DFT results

r²SCAN run on monoclinic calcium yttrium scandium selenide Ca₂YScSe₄ in P2/m, #10 finished: wavelength (dip in reflectance) = 540 nm, reflectance (dip in reflectance) = 6 %
r²SCAN run on tetragonal strontium palladium bismuth arsenide Sr₂Pd₄Bi₃As in P4̄m2, #115 finished: wavelength (dip in reflectance) = 460 nm, reflectance (dip in reflectance) = 31 %
r²SCAN+rVV10 run on Y4SnBi3 in Pm-3m finished: wavelength (dip in reflectance) = 560 nm, reflectance (dip in reflectance) = 34 %
r²SCAN run on orthorhombic intermetallic Cr₃Fe in Cmmm, #65 finished: wavelength (dip in reflectance) = 460 nm, reflectance (dip in reflectance) = 50 %